In0.125Al0.875As/In0.375Al0.625P heterostructure on a (001) GaAs substrate by HSE06 with spin–orbit coupling → conduction band offset ΔE_c (positive if lower in In0.125Al0.875As) -0.117 eV, valence band offset ΔE_v (positive if lower in In0.375Al0.625P) 0.389 eV, theoretical energy gap of In0.125Al0.875As 1.869 eV, theoretical energy gap of In0.375Al0.625P 2.141 eV
K0.5Ag0.5NbO3/BiScO3 on BiScO3(001) by a dielectric-dependent hybrid with spin–orbit coupling (remark: this method failed a lab check: barrier for electrons) → conduction band offset ΔE_c (positive if lower in K0.5Ag0.5NbO3) 1.01 eV
InAs0.6875Sb0.3125/Al0.8125Ga0.1875Sb heterostructure on a (001) InAs0.6875Sb0.3125 substrate by HSE06 with spin–orbit coupling → conduction band offset ΔE_c (positive if lower in InAs0.6875Sb0.3125) 1.287 eV, theoretical energy gap of Al0.8125Ga0.1875Sb 1.315 eV
GaAs0.5625P0.4375/AlP on GaP(001) by HSE06 with spin–orbit coupling → conduction band offset ΔE_c (positive if lower in GaAs0.5625P0.4375) -0.604 eV, valence band offset ΔE_v (positive if lower in AlP) 1.044 eV, theoretical energy gap of GaAs0.5625P0.4375 1.764 eV, theoretical energy gap of AlP 2.204 eV
Zn0.875Mg0.125S0.6875Te0.3125/Zn0.375Cd0.4375Mg0.1875S heterostructure on a (001) ZnSe substrate by HSE06 with spin–orbit coupling → conduction band offset ΔE_c (positive if lower in Zn0.875Mg0.125S0.6875Te0.3125) -0.312 eV, valence band offset ΔE_v (positive if lower in Zn0.375Cd0.4375Mg0.1875S) 1.061 eV, theoretical energy gap of Zn0.875Mg0.125S0.6875Te0.3125 2.100 eV, theoretical energy gap of Zn0.375Cd0.4375Mg0.1875S 2.849 eV
K0.5Na0.5SbO3/SrTiO3 on SrTiO3(001) by a dielectric-dependent hybrid with spin–orbit coupling (remark: this method failed a lab check: barrier for electrons) → conduction band offset ΔE_c (positive if lower in K0.5Na0.5SbO3) 1.877 eV
Al0.0625Ga0.9375N/In0.125Al0.875N heterostructure on a (0001) GaN substrate by HSE06 with spin–orbit coupling → conduction band offset ΔE_c (positive if lower in Al0.0625Ga0.9375N) 0.569 eV, theoretical energy gap of Al0.0625Ga0.9375N 3.35 eV, theoretical energy gap of In0.125Al0.875N 4.34 eV
GaN/In0.0625Al0.5Ga0.4375N on GaN(0001) by HSE06 with spin–orbit coupling → conduction band offset ΔE_c (positive if lower in GaN) 0.356 eV, theoretical energy gap of GaN 3.223 eV, theoretical energy gap of In0.0625Al0.5Ga0.4375N 3.799 eV
β-In0.25Ga1.75O3/β-AlIn0.5Ga0.5O3 heterostructure on a (010) β-Ga2O3 substrate by a dielectric-dependent hybrid with spin–orbit coupling → conduction band offset ΔE_c (positive if lower in β-In0.25Ga1.75O3) 0.261 eV, theoretical energy gap of β-In0.25Ga1.75O3 4.846 eV, theoretical energy gap of β-AlIn0.5Ga0.5O3 5.138 eV
GaAs/Al0.875Ga0.125As0.25P0.75 heterostructure on a (001) GaAs substrate by HSE06 with spin–orbit coupling → conduction band offset ΔE_c (positive if lower in GaAs) -0.181 eV, valence band offset ΔE_v (positive if lower in Al0.875Ga0.125As0.25P0.75) 0.733 eV, theoretical energy gap of GaAs 1.30 eV, theoretical energy gap of Al0.875Ga0.125As0.25P0.75 1.86 eV
In0.1875Ga0.8125As0.5Sb0.5/Hg0.375Zn0.3125Mg0.3125S0.875Te0.125 heterostructure on a (110) InP substrate by HSE06 with spin–orbit coupling (remark: this method failed a lab check: barrier for electrons) → conduction band offset ΔE_c (positive if lower in In0.1875Ga0.8125As0.5Sb0.5) -0.424 eV
In0.1875Al0.8125N/GaN heterostructure on a (0001) ZnO substrate by HSE06 with spin–orbit coupling → conduction band offset ΔE_c (positive if lower in In0.1875Al0.8125N) -0.398 eV, theoretical energy gap of In0.1875Al0.8125N 3.665 eV, theoretical energy gap of GaN 3.036 eV
InP/In0.875Ga0.125As0.375P0.625 heterostructure on a (001) InP substrate by HSE06 with spin–orbit coupling → conduction band offset ΔE_c (positive if lower in InP) -0.194 eV, valence band offset ΔE_v (positive if lower in In0.875Ga0.125As0.375P0.625) -0.205 eV, theoretical energy gap of InP 1.384 eV, theoretical energy gap of In0.875Ga0.125As0.375P0.625 0.985 eV
MgSe0.0625Te0.9375/Hg0.3125Cd0.6875Te heterostructure on a (110) CdTe substrate by HSE06 with spin–orbit coupling → conduction band offset ΔE_c (positive if lower in MgSe0.0625Te0.9375) -1.228 eV, valence band offset ΔE_v (positive if lower in Hg0.3125Cd0.6875Te) -0.827 eV, theoretical energy gap of MgSe0.0625Te0.9375 2.751 eV, theoretical energy gap of Hg0.3125Cd0.6875Te 0.696 eV
In0.5Ga0.5As0.9375Sb0.0625/Al0.625Ga0.375As0.3125Sb0.6875 heterostructure on a (001) In0.6875Al0.3125As substrate by HSE06 with spin–orbit coupling → conduction band offset ΔE_c (positive if lower in In0.5Ga0.5As0.9375Sb0.0625) 1.108 eV, valence band offset ΔE_v (positive if lower in Al0.625Ga0.375As0.3125Sb0.6875) -0.158 eV, theoretical energy gap of In0.5Ga0.5As0.9375Sb0.0625 0.455 eV, theoretical energy gap of Al0.625Ga0.375As0.3125Sb0.6875 1.405 eV
Zn0.0625Cd0.0625Mg0.875S/Ge on Ge(110) by HSE06 with spin–orbit coupling (remark: this method failed a lab check: barrier for electrons) → conduction band offset ΔE_c (positive if lower in Zn0.0625Cd0.0625Mg0.875S) -0.396 eV
Al0.0625Ga0.9375Sb/Al0.1875Ga0.8125Sb on InAs(001) by HSE06 with spin–orbit coupling → conduction band offset ΔE_c (positive if lower in Al0.0625Ga0.9375Sb) 0.106 eV, valence band offset ΔE_v (positive if lower in Al0.1875Ga0.8125Sb) 0.053 eV, theoretical energy gap of Al0.0625Ga0.9375Sb 0.652 eV, theoretical energy gap of Al0.1875Ga0.8125Sb 0.810 eV
BiSc0.5Y0.5O3/La0.5Bi0.5Sc0.5Y0.5O3 heterostructure on a (001) BiSc0.5Y0.5O3 substrate by a dielectric-dependent hybrid with spin–orbit coupling (remark: this method failed a lab check: barrier for electrons) → conduction band offset ΔE_c (positive if lower in BiSc0.5Y0.5O3) 0.277 eV
GaAs/GaAs0.8125Sb0.1875 heterostructure on a (001) GaAs substrate by HSE06 with spin–orbit coupling → conduction band offset ΔE_c (positive if lower in GaAs) -0.00979 eV, valence band offset ΔE_v (positive if lower in GaAs0.8125Sb0.1875) -0.305 eV, theoretical energy gap of GaAs 1.30 eV, theoretical energy gap of GaAs0.8125Sb0.1875 0.989 eV
SrTiO3/AgTa0.75Sb0.25O3 heterostructure on a (001) SrTiO3 substrate by a dielectric-dependent hybrid with spin–orbit coupling (remark: this method failed a lab check: barrier for electrons) → conduction band offset ΔE_c (positive if lower in SrTiO3) 0.162 eV
La0.5Bi0.5Sc0.75Y0.25O3/PbHf0.25Sn0.75O3 heterostructure on a (001) La0.5Bi0.5Sc0.75Y0.25O3 substrate by a dielectric-dependent hybrid with spin–orbit coupling (remark: this method failed a lab check: barrier for electrons) → conduction band offset ΔE_c (positive if lower in La0.5Bi0.5Sc0.75Y0.25O3) -0.304 eV
BaSn0.75Ti0.25O3/SrSnO3 heterostructure on a (001) LaInO3 substrate by a dielectric-dependent hybrid with spin–orbit coupling (remark: this method failed a lab check: barrier for electrons) → conduction band offset ΔE_c (positive if lower in BaSn0.75Ti0.25O3) -0.504 eV
Al0.9375Ga0.0625P/GaAs on GaAs(001) by HSE06 with spin–orbit coupling → conduction band offset ΔE_c (positive if lower in Al0.9375Ga0.0625P) 0.304 eV, valence band offset ΔE_v (positive if lower in GaAs) -0.870 eV, theoretical energy gap of Al0.9375Ga0.0625P 1.870 eV, theoretical energy gap of GaAs 1.304 eV
Hg0.3125Mg0.6875S0.5Te0.5/In0.25Al0.75As0.1875Sb0.8125 on InAs(110) by HSE06 with spin–orbit coupling (remark: this method failed a lab check: barrier for electrons) → conduction band offset ΔE_c (positive if lower in Hg0.3125Mg0.6875S0.5Te0.5) 0.636 eV